Calculated properties

We ran r²SCAN on Cs<sub>27</sub>Ga<sub>11</sub>Te<sub>10</sub> [P3] and found that its net magnetic moment μ is 0.00 μ_B/atom.

When TaNb5W4Co2 [I4mm] (on the lattice of TaNb5W4Mo2) is calculated with GGA-PBEsol, the net magnetic moment μ is 0.22 μ_B/atom.

We ran r2SCAN+U on Bi<sub>2</sub>NiO<sub>6</sub> [P-31m] and found that its net magnetic moment μ is 0.00 μ_B/atom.

When AlO(NO<sub>3</sub>) [P2/c] is calculated with r2SCAN+rVV10, the net magnetic moment μ is 0.00 μ_B/atom.

When C<sub>12</sub>H<sub>32</sub>Cl<sub>2</sub>CuN<sub>4</sub>O<sub>8</sub> [P-1] is calculated with r2SCAN+rVV10, the net magnetic moment μ is 0.02 μ_B/atom.

We ran r2SCAN+rVV10 on Tm<sub>2</sub>SnTe [R-3m] (remark: 4f moments left out) and found that its net magnetic moment μ is 0.00 μ_B/atom.

We ran r2SCAN+rVV10 on Ga<sub>2</sub>SiS [I-42d] and found that its net magnetic moment μ is 0.00 μ_B/atom.

We ran mBEEF on Ba<sub>3</sub>IrO<sub>6</sub> [C2/m] ((010) in-plane biaxial strain of -1.2%) and found that its net magnetic moment μ is 0.30 μ_B/atom.

We ran LDA on NpPd<sub>2</sub>Si<sub>2</sub> [I4/mmm] (+3.6% equibiaxial strain in (110), other strain components zero) (remark: not the ground state) and found that its net magnetic moment μ is 0.76 μ_B/atom.

We ran r2SCAN+rVV10 on MgNiGe<sub>3</sub>As<sub>4</sub> [P3m1] and found that its net magnetic moment μ is 0.00 μ_B/atom.

We ran r2SCAN+rVV10 on MnMoSe<sub>4</sub> [Cm] and found that its net magnetic moment μ is 0.00 μ_B/atom.

When Sr<sub>6</sub>As<sub>2</sub>NS [P2<sub>1</sub>/c] is calculated with r2SCAN+rVV10, the net magnetic moment μ is 0.10 μ_B/atom.

We ran r2SCAN+U on La<sub>4</sub>NiMn<sub>3</sub>O<sub>12</sub> [P-1] and found that its net magnetic moment μ is 0.65 μ_B/atom.

When Cu5Co7 [P3m1] is calculated with LDA, the net magnetic moment μ is 0.88 μ_B/atom.

We ran HSE06 on Ag<sub>3</sub>AuIr<sub>4</sub>(SO<sub>4</sub>)<sub>8</sub> [C2/m] and found that its net magnetic moment μ is 0.00 μ_B/atom.

We ran r²SCAN on Cu2UO2(PO4)2 [C2/m] and found that its net magnetic moment μ is 0.00 μ_B/atom.

When ScPtZn [Cmcm] is calculated with r²SCAN, the net magnetic moment μ is 0.00 μ_B/atom.

When Sc<sub>6</sub>Ru<sub>4</sub>FeCo [Pmma] ((2+2) SL) is calculated with r²SCAN, the net magnetic moment μ is 0.20 μ_B/atom.

We ran r2SCAN+rVV10 on RbAgVTe<sub>3</sub> [P2<sub>1</sub>/m] and found that its net magnetic moment μ is 0.00 μ_B/atom.

When τ-manganese aluminum [P4/mmm] is calculated with r²SCAN, the net magnetic moment μ is 0.00 μ_B/atom.

When Sr<sub>2</sub>La<sub>2</sub>O<sub>5</sub> [Cmce] is calculated with r2SCAN+rVV10, the net magnetic moment μ is 0.00 μ_B/atom.

We ran r²SCAN on MoCr<sub>2</sub>MnAl<sub>2</sub> [P4mm] and found that its net magnetic moment μ is 0.19 μ_B/atom.

When Li<sub>6</sub>Mg<sub>2</sub>SnS<sub>6</sub> [R-3] is calculated with r²SCAN, the net magnetic moment μ is 0.00 μ_B/atom.

When CsNaVCl<sub>6</sub> [C2] is calculated with r2SCAN+U+rVV10, the net magnetic moment μ is 0.11 μ_B/atom.

We ran r2SCAN+U on Bi<sub>3</sub>Mn<sub>2</sub>O<sub>7</sub> [Cm] and found that its net magnetic moment μ is 0.00 μ_B/atom.

We ran HSE06 on PuGe<sub>2</sub> [C2/c] (ε_[001] = +1.5%, uniaxial) and found that its net magnetic moment μ is 0.00 μ_B/atom.

When PbScO<sub>2</sub> [R-3m] is calculated with r²SCAN, the net magnetic moment μ is 0.00 μ_B/atom.

When V<sub>5</sub>CrRu<sub>6</sub> [Cmmm] is calculated with r²SCAN, the net magnetic moment μ is 0.49 μ_B/atom.

We ran optB88-vdW on Ti2Nb2Mo2CoCu [P-4m2] (remark: doubtful: the smearing may have much effect on the result) and found that its net magnetic moment μ is 0.00 μ_B/atom.

We ran r²SCAN on Pb<sub>4</sub>Cu(SO<sub>4</sub>)<sub>2</sub>(OH)<sub>6</sub> [P-1] and found that its net magnetic moment μ is 0.04 μ_B/atom.

When Eu2H3Cl [P-3m1] is calculated with HISS, the net magnetic moment μ is 2.33 μ_B/atom.

When Li<sub>5</sub>CeTe<sub>4</sub> [Immm] is calculated with r2SCAN+rVV10, the net magnetic moment μ is 0.00 μ_B/atom.